PBEsol run on WMo7 (I4/mmm) finished: unit-cell volume = 246.1 Å³, number of formula units Z = 2
PBEsol+D3 run on kesterite copper cadmium germanium sulfide finished: unit-cell volume = 304.5 Å³, number of atoms in the cell = 16
r²SCAN+rVV10 run on orthorhombic Ru2MnSe5 (No. 29) finished: unit-cell volume (Z = 8) = 1153 Å³
PBEsol run on tetragonal Zn2CuPtLa (No. 129) finished: unit-cell volume (Z = 2) = 183.4 Å³, volume per atom = 18.34 Å³
PBEsol run on cubic Rh3Nb (No. 221) finished: unit-cell volume = 56.86 Å³, number of formula units Z = 1, volume per atom = 14.21 Å³
r2SCAN run on monoclinic Ta2CuTe4 (No. 6) finished: unit-cell volume (Z = 1) = 172.8 Å³
SevenNet-0 (machine-learned potential) run on monoclinic MnBaAs2O8 (No. 12) (remark: not the ground state) finished: unit-cell volume = 357.4 Å³, number of formula units Z = 2
PET-OMAD-S (machine-learned potential) run on monoclinic SnWSi (No. 8) finished: unit-cell volume = 391.3 Å³, number of formula units Z = 8
PBE+U run on orthorhombic MnAu2O3 (No. 59) finished: unit-cell volume = 164.8 Å³, number of atoms in the cell = 12
MACE-MPA-0 (machine-learned potential) run on monoclinic VTaZnO6 (No. 8) finished: unit-cell volume = 219.1 Å³, number of atoms in the cell = 18, volume per atom = 12.17 Å³
PBE run on In2GaAsSb2 (P3m1) finished: unit-cell volume (6 atoms) = 192.3 Å³, volume per atom = 32.05 Å³
PBE+D3(BJ) run on NaAlSi (P4/nmm) finished: unit-cell volume (Z = 2) = 119.8 Å³
r2SCAN run on monoclinic VHgAgO4 (No. 5) finished: unit-cell volume (Z = 4) = 397.3 Å³
r2SCAN run on tetragonal Pt5Ni21Ta5Te10 (No. 82) finished: unit-cell volume (Z = 2) = 1423 Å³, volume per atom = 17.35 Å³
PET-OMat-S (machine-learned potential) run on monoclinic Cd2BaRb2Se4 (No. 12) finished: unit-cell volume (Z = 2) = 636.4 Å³, volume per atom = 35.36 Å³
MACE-MPA-0 (machine-learned potential) run on tetragonal MgSr4O5 (No. 87) finished: unit-cell volume = 322.5 Å³, number of formula units Z = 2, volume per atom = 16.13 Å³
r2SCAN run on rhombohedral magnesium fluorotitanate (No. 148) finished: unit-cell volume (hexagonal axes) = 339.2 Å³, number of formula units Z = 3
PBEsol run on orthorhombic In2SrSe4 (No. 66) finished: unit-cell volume (28 atoms) = 797.0 Å³, volume per atom = 28.46 Å³
PBEsol run on orthorhombic Hf4C3N (No. 65) finished: unit-cell volume (Z = 2) = 192.0 Å³
r2SCAN run on KHfNbN3 (P4/nmm) finished: unit-cell volume = 176.6 Å³, number of formula units Z = 2, volume per atom = 14.72 Å³
HSE06 run on tetragonal PbLaO2Cl (No. 107) finished: unit-cell volume = 216.6 Å³, number of formula units Z = 2, volume per atom = 21.66 Å³
PBE0 run on tetragonal Al5P2As3 (No. 119) finished: unit-cell volume = 438.1 Å³, number of atoms in the cell = 20
LDA run on orthorhombic Al2GaAs3 (No. 44) finished: unit-cell volume (12 atoms) = 271.6 Å³, volume per atom = 22.63 Å³
SevenNet-0 (machine-learned potential) run on TiPdGe (P-6m2) finished: unit-cell volume (Z = 1) = 45.91 Å³
r2SCAN run on Pd2CuAl3 (P-3m1) finished: unit-cell volume = 82.79 Å³, number of atoms in the cell = 6
PBEsol run on tetragonal SnHg2SiAs4 (No. 121) finished: unit-cell volume (16 atoms) = 417.9 Å³
r²SCAN+U run on orthorhombic WSr2O5 (No. 19) finished: unit-cell volume (32 atoms) = 442.2 Å³
r2SCAN run on hexagonal Nb2SiC (No. 194) finished: unit-cell volume = 111.3 Å³, number of formula units Z = 2
r2SCAN run on tetragonal CsO2 (I4/mmm) finished: unit-cell volume = 138.5 Å³, number of formula units Z = 2, volume per atom = 23.08 Å³
r2SCAN run on trigonal sulphur (No. 152) finished: unit-cell volume = 81.26 Å³, number of atoms in the cell = 3
PBEsol+U run on orthorhombic gadolinium oxide fluoride (No. 67) finished: unit-cell volume = 145.0 Å³, number of formula units Z = 4
PBEsol run on hexagonal AlBaSi (No. 187) finished: unit-cell volume (Z = 1) = 80.66 Å³